[r2SCAN] Ca7Tl2PbN2 (Cmmm): occupation n_6p per Pb atom = 4.3, barycentre of the filled part of the Pb 6p band referenced to the Fermi energy = -0.94 eV, occupation n_2p per N atom = 4.9, barycentre of the filled part of the N 2p band referenced to the Fermi energy = -1.80 eV
[LDA] weberite-type Ag2Te2O7, vanadium at the Te position (site 2 of 2), 1-in-8 replacement (remark: doubtful: it includes the strain energy of another functional's geometry): substitutional energy = -4.83 eV
[r2SCAN+rVV10 with HSE06 band edges] Fm-3m K2PtCl6(100) on Pbca HfO2(001): barrier height for holes going from K2PtCl6 to HfO2 = 0.49 eV, barrier height for electrons going from HfO2 to K2PtCl6 = -2.60 eV
[r2SCAN+rVV10] C11H11ClN2O2S (P-1): ΔEf = -0.15 eV/atom
[r2SCAN+rVV10 with HSE06 band edges] KF·2H2O (#26), Cl(O) defect, under growth conditions most conducive to the defect, on the 2a site at (0, 0.3, 0.29): E_form at the VBM (q = +1) = -1.60 eV, E_form at the VBM (q = -1) = 6.88 eV
[r2SCAN] ZnCdCl4 (P2221): electron effective mass = 0.49 m0
[HSE06] CsMnI3 (P63/mmc): theoretical energy band gap = 3.87 eV
[r2SCAN and r2SCAN+rVV10] ZnRh2Te4 (#227): static dielectric constant κ = 18.9
[r2SCAN with spin–orbit coupling] AgCdInS3 (#8) (remark: The undoped crystal's own electrons and holes change the coefficient by 10 μV/K or more up to 10¹⁸ per cm³ at 600 K and up to 10¹⁹ at 900 K, and the second set's often at heavier doping and lower temperature too. Those values, of which some even have their sign reversed, hang on the gap, and on giving electrons and holes the same relaxation time. r2SCAN usually makes a gap too narrow. HSE06 gives these bands a gap of 1.25 eV): largest principal value of the undoped σ/τ tensor at 600 K = 0.024 ×10¹⁸ per Ω m s, largest principal value of the undoped σ/τ tensor at 900 K = 0.28 ×10¹⁸ per Ω m s, undoped σ/τ along the second-best conducting axis at 600 K = 0.016 ×10¹⁸ per Ω m s, undoped σ/τ along the second-best conducting axis at 900 K = 0.18 ×10¹⁸ per Ω m s, undoped σ/τ along the least conducting axis at 600 K = 0.015 ×10¹⁸ per Ω m s, undoped σ/τ along the least conducting axis at 900 K = 0.17 ×10¹⁸ per Ω m s
[r2SCAN] ScCu8Zn4 (#139): ħω_p (intraband, unscreened) = 5.83 eV, smallest principal Drude plasma energy ħω_p = 5.30 eV, lowest plasmon frequency = 12.02 eV, localized surface plasmon resonance quality factor −ε1/ε2 at 633 nm = 1.2, percentage of solar radiation absorbed by an opaque slab = 26 %, VLT (10 nm film) = 33 %
[r2SCAN+rVV10 and r2SCAN] Mg3ZnTe4 (#215) (remark: signs depend on the cell's orientation): piezoelectric modulus d14 = 4.9 pC/N
[r2SCAN] Sc5Ir4Cu (P4/mmm): plasma frequency ωp = 4.26 eV, root-mean-square Fermi velocity = 6.30 ×10⁵ m/s, ρ0λ product = 18.3 ×10⁻¹⁶ Ω m², plasma frequency along the direction where it is lowest = 4.22 eV, highest plasma frequency ωp in any direction = 4.34 eV, product of resistivity and electron mean free path along the most favourable axis = 15.9 ×10⁻¹⁶ Ω m²
[HSE06 with spin–orbit coupling] skutterudite ThOs4As12, p-type carriers: S (600 K, doping 1e+18 cm⁻³) = 445 μV/K, S (600 K, doping 1e+19 cm⁻³) = 266 μV/K, S (600 K, doping 1e+20 cm⁻³) = 112 μV/K
[r2SCAN] Zr3ZnAl (#63): bulk modulus B0 = 108 GPa
[r2SCAN] Mo3Pd2N (P4132), neutral Pd vacancy, Pd-rich: defect formation energy (no ionic relaxation) = 2.26 eV, net moment change = 0.0 Bohr magnetons
[r2SCAN+U+rVV10] CsTlNiBr4 (#11): magnitude of the spin contribution to the nickel magnetic moment in the presence of SOC = 1.63 Bohr magnetons